RbMgH3 (Pm-3m), temperature: 300, carriers: holes, doping: 19 / AMSET in r2SCAN / p-type carrier mobility at 300 K computed with AMSET 368 cm2/V·s / Seebeck coefficient calculated with AMSET at 300 K and a hole concentration of 10¹⁹ cm⁻³ 364 μV K⁻¹ / maximum p-type power factor at 300 K from AMSET 26.2 μW/(cm K²)
Cu$_3$TaPdTe$_4$ (P$\bar{4}$3m, No. 215), temperature: 300, bands: hse06, carriers: holes, doping: 19 / AMSET (r2SCAN's bands fitted to HSE06's, with spin-orbit coupling) / p-type carrier mobility at 300 K computed with AMSET 248 cm2/V·s / hole mobility μ$_h$ at 300 K along the second-highest-mobility axis (AMSET) 248 cm2/V·s / polar optical phonon (POP) fraction of intrinsic hole scattering at 300 K 94 % / intrinsic hole–polar-phonon scattering rate at 300 K 9.1 per ps / AMSET carrier mobility at a p-type doping level of 10¹⁹ cm⁻³ and T = 300 K 163 cm2/V·s / σ (p = 10¹⁹ cm⁻³, 300 K, AMSET) 261 S/cm
CuAl$_2$AsSe$_2$ (I$\bar{4}$m2, No. 119) / AMSET in r2SCAN with spin-orbit coupling / p-type carrier mobility at 300 K computed with AMSET 48 cm2/V·s / maximum p-type power factor at 300 K from AMSET 16.4 μW/(cm K²) / Seebeck coefficient calculated with AMSET at 300 K and a hole concentration of 10¹⁹ cm⁻³ 372 μV K⁻¹